According to r²SCAN, the La-Pt-In-Sn compound La2Pt4In3Sn (P-4m2) has a density of 11 g/cm³.
According to r²SCAN, the (100) surface of Ca8In3 (P-1) (ending in Ca over Ca and Ca2In2) has an outer atoms move out from slab middle (Ca) of -0.20 Å.
At the r²SCAN level, Cr32N3 (chromium nitride) (P2/m) shows a net magnetic moment of 0.0 μB/atom.
At the LDA+U level, W substituting for Mo in CaMo2O4 (Imma) (1 in 8) shows a calculated gap between filled and empty levels of 0.000 eV.